First-principles data

intermetallic ScFe$_{6}$Ga$_{6}$ (No. 71) / DFT-r2SCAN / α$_{V}$/3 at 300 K: 13.5 ppm/°C / mean CLTE, 300 K to 1000 K: 14.4 ppm/°C / fully quasi-harmonic thermal expansion coefficient at 300 K: 14.5 ppm/°C / electronic contribution to the CTE: 0.1 ppm/°C / thermodynamic Gruneisen parameter (300 K): 1.70 / thermal pressure coefficient γ$_{V}$ at 300 K: 4.7 MPa/K
lanthanum palladium phosphide LaPdP (No. 194), n-type carriers / r2SCAN+SOC (remark: The undoped crystal's own electrons and holes change the coefficient by 10 μV/K or more up to 10²¹ per cm³ at 300 K, up to 10²¹ at 600 K and up to 10²¹ at 900 K, and the second set's often at heavier doping and lower temperature too. Those values hang on the overlap, and on giving electrons and holes the same relaxation time. r2SCAN can close a real gap. HSE06 gives these bands no gap) / (S²σ/τ)_max at T = 600 K: 3.3 ×10¹⁰ W/(m K² s) / (S²σ/τ)_max at T = 900 K: 5.9 ×10¹⁰ W/(m K² s)